Simulation summary

| Formula | Space group | Case | Functional | Frequency ω at which the normalized cumulative κ_L of 100 nm grains reaches 50% [cm^-1] | Frequency ω at which the normalized cumulative κ_L of 100 nm grains reaches 90% [cm^-1] |
|---|---|---|---|---|---|
| rhombohedral Ba3LaBiS6 (barium lanthanum bismuth sulfide) | R-3c, No. 167 | at a temperature of 600 K | r2SCAN+rVV10 | 41 | 127 |